Simulation summary

formula	space group	case	functional	remark	result
InSn2SbO8	C2/m	-	r2SCAN meta-GGA	-	magnetic moment 0.0 μB per atom
YPd4AuAl2	I4/mmm, #139	-	r2SCAN meta-GGA	-	formation energy -0.9 eV per atom
hexagonal Y2O2S	-	-	an optimally tuned hybrid (PBE-based)	-	tuned share of exact exchange at short range 33.5 %; spread of the Wannier function that it's tuned on 2.14 Å²
NpIrPtGaSi	P4/nmm, #129	-	r2SCAN meta-GGA	-	largest atomic moment 3.69 μB; magnetisation 0.00 T; size of the spin polarisation at Fermi level 0.0 %; lead of parallel spins over the best other order -5 meV per magnetic atom
Ta2NiH2	I4/mmm, #139	-	r2SCAN meta-GGA	-	formation energy -0.1 eV per atom
Cs2CaF4	I4/mmm, #139	-	r2SCAN+rVV10	-	static dielectric constant 8
Ba2Sr2Sn3Si	Imm2, #44	-	GGA-PBEsol	-	volume 34 Å³ per atom
cubic GaSb	-	+1% biaxial strain in the (001) plane	GGA-PBE	-	energy relative to the unstrained cell 1.376 meV/atom; mean in-plane stress, positive in tension 0.732 GPa
GaAl3Sb4	Amm2, #38	-	GGA-PBEsol	-	bulk modulus 53 GPa
PdTaNbS6	Cm, #8	two-dimensional crystal, 1 layer	PBE+D3(BJ)	-	cleavage energy 0.5 J/m²
NbBiCl	P3m1, #156	two-dimensional crystal, 2 layers	PBE+D3(BJ)	-	cleavage energy 0.5 J/m²
Na4HI3	Pm-3m, #221	-	GGA-PBEsol	doubtful	hole mass (harmonic mean over directions) 2.049 m_e